First-principles data

| formula | symmetry | system | theory | SOC-corrected G₀W₀ bandgap (HSE06 starting point) [eV] | exchange splitting of the conduction band minimum from G0W0 on top of HSE06 including spin-orbit coupling [eV] | HSE06+G0W0+SOC energy of the lowest empty d level relative to the conduction band minimum [eV] |
|---|---|---|---|---|---|---|
| Ge2TcO6 | P-31m | start: HSE06 | spin-polarised G0W0 from HSE06 (with r²SCAN+U's spin-orbit coupling added) | 3.22 | 0.00 | 0.00 |